DFT results

formula  space group  functional  result
Mg6La4LiAg  Fmm2  HSE06 hybrid DFT  unit cell volume 1325 Å³; number of atoms in the cell 48
Hg₄SeSTe₂  C2, No. 5  r2SCAN meta-GGA  unit cell volume 504.5 Å³; number of atoms in the cell 16; volume per atom 31.53 Å³
rocksalt tin(II) selenide  Fm3̄m, No. 225  GGA-PBE  conventional cell volume 225.6 Å³; number of formula units Z 4; volume per atom 28.20 Å³
fluorite-type scandium dihydride  -  GGA-PBE  cell volume V 108.9 Å³; number of atoms in the cell 12
CdHg₄Te₅  Imm2, No. 44  PET-MAD-S 1.6 (machine-learned potential)  conventional cell volume 709.4 Å³; number of formula units Z 2; volume per atom 35.47 Å³
Sc6Ru2LiAg3  I4mm  r2SCAN+rVV10  cell volume 443.4 Å³; number of formula units Z 2
Cd₂PI  P4₁2₁2, No. 92  r2SCAN meta-GGA  unit-cell volume (Z = 4) 540.0 Å³; volume per atom 33.75 Å³
Ti (titanium)  Fm3̄m, No. 225  GGA-PBE  volume of the conventional unit cell (4 atoms) 69.64 Å³
Rb₂Ge₂Cl₃Br₃  P4̄m2, No. 115  GGA-PBEsol  conventional cell volume 299.8 Å³; number of formula units Z 1
Nb₇Mo  P4/mmm, No. 123  HSE06 hybrid DFT  unit-cell volume (8 atoms) 139.3 Å³
TiS₂ (titanium(IV) sulfide)  P3̄m1, No. 164  r2SCAN+rVV10  unit cell volume (Z = 1) 57.81 Å³; volume per atom 19.27 Å³
Cu₄Al₃  R3̄, No. 148  r2SCAN meta-GGA  volume of the unit cell (hexagonal axes, Z = 6) 530.0 Å³
KIO₃ (potassium iodate)  Cm, No. 8  r2SCAN meta-GGA  unit cell volume 355.8 Å³; number of formula units Z 4
IrPt3  P4/nmm  r2SCAN meta-GGA  unit cell volume 120.2 Å³; number of atoms in the cell 8
Mn₃FeP₄  Pm, No. 6  GGA-PBE  conventional cell volume (8 atoms) 94.34 Å³; volume per atom 11.79 Å³
Zr₂FeRh  P4/mmm, No. 123  GAM  unit cell volume (4 atoms) 70.36 Å³